{"compound": "Te2As2S", "space_group": "R-3m, rhombohedral", "system": "freestanding sheet, 3L", "method": "r²SCAN+rVV10", "surface ionization energy [eV]": 4.9}